First-principles data

## tetragonal Ag1 Cu1 Sn1 Te4 Zn1 [I$\bar{4}$], vacancy on the copper sublattice
HSE06 results
(-/0) defect level above the top of the valence band: 0.06 eV
(-/0) defect level below the bottom of the conduction band: 0.38 eV

## orthorhombic O1 Se1 Sn1 Sr1 [Pnma]
r²SCAN+rVV10 results
average net Bader charge per Sr atom: 1.57 e
average net Bader charge per Sn atom: 0.93 e
average net Bader charge per O atom: -1.40 e
average net Bader charge per Se atom: -1.10 e

## monoclinic Al1 Ca2 O6 V1 [P2$_1$/c]
r2SCAN results
effective electron mass in the b direction: 1.7 m_0
m$_e$* (13° from [10$\bar{1}$]): 1.8 m_0
m$_e$* (22° from [101]): 1.9 m_0

## rhombohedral Al1 Si1 Te1 [R$\bar{3}$m]
r²SCAN + SOC results
remark: The undoped crystal's own electrons and holes change the coefficient by 10 μV/K or more up to 10¹⁸ per cm³ at 900 K, and the second set's often at heavier doping and lower temperature too. Those values hang on the gap, and on giving electrons and holes the same relaxation time. r2SCAN usually makes a gap too narrow. HSE06 gives these bands a gap of 1.44 eV
σ/τ at zero doping and T = 600 K: 0.00016 ×10¹⁸ per Ω m s
σ/τ at zero doping and T = 900 K: 0.011 ×10¹⁸ per Ω m s